First-principles data

Q: What does r²SCAN give for MgSc2Ni (P4/mmm)?
A: The unit-cell volume (4 atoms) is 77.92 Å³ and the volume per atom is 19.48 Å³.

Q: What does MACE-MPA-0 (machine-learned potential) give for In3NSb2 (I-4m2, no. 119)?
A: The cell volume is 333.1 Å³ and the number of atoms in the cell is 12.

Q: What does GGA-PBEsol give for Pd3Rh (I4/mmm, no. 139)?
A: The unit cell volume is 114.4 Å³, the number of formula units Z is 2 and the volume per atom is 14.30 Å³.

Task: estimate the GGA-PBEsol result for BiNbO6Sr2 (P4/mmm, no. 123).
Answer: cell volume (Z = 1) 150.5 Å³ and volume per atom 15.05 Å³

Task: estimate the r²SCAN result for Ru2HfGa (Fm-3m).
Answer: unit-cell volume 242.4 Å³, number of atoms in the cell 16 and volume per atom 15.15 Å³

Task: estimate the r²SCAN result for ordered CdS0.75Te0.25 (Pmm2, no. 25).
Answer: unit cell volume (8 atoms) 221.0 Å³

Task: estimate the r2SCAN+D3(BJ)-ATM+SOC result for Be5CdTe6 (P31m, no. 157).
Answer: unit-cell volume 288.8 Å³, number of atoms in the cell 12 and volume per atom 24.07 Å³

Q: What does r²SCAN give for AlCd2Pt4Zn (Fmm2, no. 42)?
A: The unit cell volume (Z = 4) is 502.1 Å³.

Q: What does GFN1-xTB (tight binding) give for ordered InP0.25As0.5Sb0.25 (P3m1, no. 156)?
A: The unit cell volume (8 atoms) is 232.9 Å³ and the volume per atom is 29.11 Å³.

Q: What does r²SCAN give for CaGdLuO4 (Imma, no. 74)?
A: The unit-cell volume (Z = 4) is 439.6 Å³.

Task: estimate the rVV10 result for NbSe8V3 (Imm2, no. 44).
Answer: cell volume V 519.6 Å³ and number of formula units Z 2

Q: What does MACE-MPA-0 (machine-learned potential) give for Ca2O6SnZr (Pmm2, no. 25)?
A: The unit cell volume (10 atoms) is 143.4 Å³ and the volume per atom is 14.34 Å³.